DFT results

MS-PBEl gives ScTlSSe in P-6m2 a calculated band gap Eg of 1.0 eV.

DFT (r2SCAN) predicts that Sm3CuSiS7 in P63, #173 has a conduction-band effective mass parallel to the ab plane of 0.98 m_0 and a c-axis electron effective mass of 0.64 m_0.

DFT (r2SCAN) predicts that ZrTiRh2Bi2 intermetallic in Pm, #6 has a formation energy relative to the convex hull of 10 meV/atom, a cohesive energy of 5.01 eV atom⁻¹, a D_calc of 10.03 g cm⁻³ and an E_form (SOC) of -0.662 eV atom⁻¹.

r2SCAN+rVV10 predicts that amorphous Si56Al38Ca6 oxide (remark: a learned potential made the glass) has a specific heat capacity in the harmonic approximation at 500 K of 0.976 J/(g K) and a specific heat capacity in the harmonic approximation at 600 K of 1.04 J/(g K).

r2SCAN+U gives Ag2ZnFeF7 weberite a first moment of the normalized silver partial phonon density of states of 76 cm⁻¹, a first moment of the normalized zinc partial phonon density of states of 189 cm⁻¹, a first moment of the normalized iron partial phonon density of states of 282 cm⁻¹ and a first moment of the normalized fluorine partial phonon density of states of 267 cm⁻¹.

DFT (r2SCAN) predicts that Sc8PtGa2 in C2/m has an average QTAIM charge of Sc of 1.07 e, an average QTAIM charge of Pt of -3.33 e and an average QTAIM charge of Ga of -2.63 e.

r2SCAN shifted to the HSE06 gap predicts that the barium copper uranium oxide Ba2CuUO6 in I4/mmm, #139 has a refractive index at 589 nm (E ⊥ c) of 2.24 and a refractive index along the c axis at 589 nm of 2.12.

DFT (r2SCAN) predicts that the lanthanum nickel antimonide La2Ni9Sb in Cmmm, #65 has a total spin magnetic moment with spin-orbit coupling of 1.13 μB per formula unit.